* Ba2Fe3O8 (P-1), for T = 300 K: r²SCAN+U lattice thermal conductivity within one 100 nm grain (a) 2.7 W/(m K), lattice thermal conductivity within one 100 nm grain (b) 2.8 W/(m K), lattice thermal conductivity within one 100 nm grain (c) 1.9 W/(m K)
* CdCl6Pt (P-31c), for T = 300 K: r²SCAN+rVV10 lattice thermal conductivity within one 100 nm grain (a) 1.3 W/(m K), lattice thermal conductivity within one 100 nm grain (b) 1.3 W/(m K), lattice thermal conductivity within one 100 nm grain (c) 0.49 W/(m K)
* NiO6SbSr2 (I4/m), for T = 300 K: r²SCAN+U lattice thermal conductivity within one 100 nm grain (a) 2.9 W/(m K), lattice thermal conductivity within one 100 nm grain (b) 2.9 W/(m K), lattice thermal conductivity within one 100 nm grain (c) 2.8 W/(m K)
* CrGaO4Zn (Imma), for T = 600 K: r²SCAN+U lattice thermal conductivity within one 100 nm grain (a) 6.8 W/(m K), lattice thermal conductivity within one 100 nm grain (b) 6.9 W/(m K), lattice thermal conductivity within one 100 nm grain (c) 6.5 W/(m K)